## FeCo2Ni (P4/mmm)
SCAN results
magnetic moment: 7.13 μB per formula unit

## zircon-type bismuth vanadate
r2SCAN meta-GGA results
magnetic moment: 0.00 μB per formula unit

## ytterbium(II) chloride (#58)
r²SCAN+rVV10 results
magnetic moment: 0.00 μB per formula unit

## Cs₂CoSiO₄ (#36)
r²SCAN+U results
magnetic moment: 0.00 μB per formula unit